Computed values

formula, space group, case, functional, remark, result, experimental value
Ni2CoSe4, "C2/m, no. 12", -, r²SCAN, "metallic, and in good metals electrons carry most of the heat", bulk over shear modulus 2.08; longitudinal sound speed 4.45 km/s; transverse sound speed 2.41 km/s; mean sound speed 2.69 km/s; Debye temperature 313 K; minimum lattice thermal conductivity 0.79 W/(m K), -
NaInSn2F8, P2/m, -, r²SCAN+rVV10, -, volume 15.2 Å³ per atom, -
Y5As4Te, "C2/m, no. 12", -, r²SCAN+rVV10, -, elastic constant (C44) 49.5 GPa; elastic constant (C55) 61.4 GPa; elastic constant (C66) 76.5 GPa; elastic constant (C15) -7.3 GPa; elastic constant (C25) -17.0 GPa; elastic constant (C35) 25.0 GPa, -
Sc4Zr2C3S3, C2/c, -, r²SCAN, -, resistivity times mean free path along worst axis 371 ×10⁻¹⁶ Ω m², -
ordered GaGeTe0.25S0.75, "Pm, no. 6", -, rev-vdW-DF2, -, mean distance from Te to its 3 nearest neighbours 2.657 Å; mean distance from S to its 3 nearest neighbours 2.420 Å, -
frankdicksonite (barium fluoride), -, -, RPA@r²SCAN, -, energy of formation -4.13 eV per atom, "formation enthalpy = -287 kcal/mol (fluorite type, 298 K)"
MnP-type IrSi, Pnma, -, LDA, -, density of states within about 0.4 eV of the Fermi level 0.408 states/eV per atom, -
TlCaBiCl6, "P-31c, no. 163", -, r²SCAN+rVV10, -, energy above hull 33 meV/atom; cohesive energy 3.41 eV/atom; density 3.85 g/cm³; formation energy with spin-orbit coupling -1.674 eV/atom, -
ordered PbS0.2Se0.8, "R3m, no. 160", on the lattice of Hg5SSe4, optB86b-vdW, doubtful: the gap is so narrow that the bands may be crossed or inverted, computed smallest direct gap 0.367 eV, -
C8H12N6NiO6, "P21/c, no. 14", -, r²SCAN+rVV10, -, energy of formation -0.46 eV per atom, -
Ca2Pd3Bi, "R-3m, no. 166", -, r²SCAN, -, energy of formation -0.68 eV per atom, -
Zr4Co2Al5, P2/m, -, r²SCAN, -, nearest neighbours (Zr–Co) 2.59 Å; nearest neighbours (Co–Al) 2.62 Å; nearest neighbours (Al–Al) 2.69 Å, -
R-3m Al4C3(0001) on Aem2 Bi2TeO5(100), -, -, r²SCAN+rVV10 with HSE06 band edges, -, valence offset (film less substrate) 2.53 eV; conduction offset (film less substrate) 1.59 eV, -
BiTiSe2, C2/c, -, r²SCAN, -, shear modulus 17.8 GPa; Young's modulus 48.3 GPa; Poisson ratio 0.36; density 6.92 g/cm³; hydrostatic bulk modulus 54.9 GPa; universal anisotropy index 5.7, -
RbCN3O6, "P21/c, no. 14", -, r²SCAN, -, hole mass (along c) 22 m_e; hole mass (along b) 32 m_e, -
4H-Ag, P63/mmc, +2% biaxial strain in the (0001) plane, EAM (force field), -, "energy relative to the unstrained cell 7.576 meV/atom; mean in-plane stress, positive in tension 3.350 GPa", -
Cu2SiSe1.5S1.5, Cc, random alloy, HSE, -, computed band gap 1.88 eV, -
amorphous Si36Sc27Y20Al17 oxide, -, -, a learned potential, -, density 3.424 g/cm³; number density 77.298 atoms/nm³; mean coordination of the cations 5.105, -
Ca3Ir, Cmcm, -, r²SCAN+rVV10, -, elastic constant (C44) 16.5 GPa; elastic constant (C55) 31.3 GPa; elastic constant (C66) 24.9 GPa, -
CrNi12Cu3, "P4/mmm, no. 123", -, r²SCAN, -, field gradient Vzz (Cr) 1.03 ×10²¹ V/m²; field gradient's asymmetry (Cr) 0.00; quadrupole coupling size (Cr) 3.73 MHz; highest NQR line (Cr) 1.87 MHz, -
Sc2SeS2, "Immm, no. 71", F-for-Se substitution, HSE, -, transition level above valence band (+1/0) 2.11 eV; transition level below conduction band (+1/0) 0.02 eV, -
spinel CuAl5S8, -, at 600 K, r²SCAN, -, cubic forces at classical thermal displacements percent of harmonic 23; four phonon percent of heat carrying phonons scattering 11; tunnelling percent of conductivity 14, -
Nb3NiSi3, C2/m, -, r²SCAN, -, mean Bader charge (Nb) 0.99 e; mean Bader charge (Ni) -0.95 e; mean Bader charge (Si) -0.68 e, -
GeBi2Te4, R-3m, -1% uniaxial strain along [0001], GFN1-xTB (tight binding), -, lowest optical phonon at the zone centre (negative if imaginary) -151.1 cm⁻¹, -
TaW4Mo, "P21/m, no. 11", -, r²SCAN, -, nearest neighbours (W–W) 2.71 Å; nearest neighbours (W–Mo) 2.74 Å; nearest neighbours (Ta–Mo) 2.75 Å, -
Zn4Be3S6Se, "R3m, no. 160", -, r²SCAN, -, mean electron mass 0.41 electron masses, -
Zr2W2N3, "C2/m, no. 12", +1.6% uniaxial strain along [100], GGA-PBEsol, -, volume 12.2 Å³ per atom, -
MgTi2VO6, R3, -, r²SCAN+U, -, field gradient Vzz (Mg) 0.61 ×10²¹ V/m²; field gradient's asymmetry (Mg) 0.00; quadrupole coupling size (Mg) 2.92 MHz; highest NQR line (Mg) 0.877 MHz; field gradient Vzz (V) 1.16 ×10²¹ V/m²; field gradient's asymmetry (V) 0.00, -
LaIrIn5, "P4/mmm, no. 123", -, r²SCAN, -, thermal expansion at 300 K (a) 13.0 ppm/K; thermal expansion at 300 K (b) 13.0 ppm/K; thermal expansion at 300 K (c) 11.9 ppm/K, -
MgMoF6, "C2/m, no. 12", -, r²SCAN+U+rVV10, -, nearest neighbours (Mo–F) 1.94 Å; nearest neighbours (Mg–F) 1.96 Å, -
Pmmn CuTe(001) on 4H SiC(10-10), -, -, r²SCAN+rVV10, -, shortest distance across 2.24 Å; interface dipole -0.19 eV, -
Pnnm FeAs2(010) on Pm-3m LaAlO3(110), -, -, r²SCAN+rVV10, -, work of separation 1.29 J/m²; shortest distance across 2.12 Å; interface dipole 0.52 eV, -